At the r²SCAN level, CoIrCuSi (F4̄3m, cubic) shows an intensity reflection coefficient at 450 nm of 47 %, an intensity reflection coefficient at 550 nm of 54 %, an intensity reflection coefficient at 633 nm of 58 % and an intensity reflection coefficient at 650 nm of 60 %.